Simulation summary

Task: estimate the HSE06 result for Pt5MgP [P4/mmm, No. 123].
Answer: unit cell volume 105.6 Å³, number of formula units Z 1 and volume per atom 15.08 Å³

Task: estimate the PET-MAD-S 1.6 (machine-learned potential) result for sphalerite ZnSe.
Answer: conventional cell volume 181.8 Å³ and number of formula units Z 4

Task: estimate the r2SCAN result for La3SbN2 [P21/m, No. 11].
Answer: cell volume V (Z = 2) 314.6 Å³

Q: What does PET-OMat-S (machine-learned potential) give for CoSmSb2 [P4/nmm, No. 129]?
A: The unit cell volume is 184.1 Å³ and the number of atoms in the cell is 8.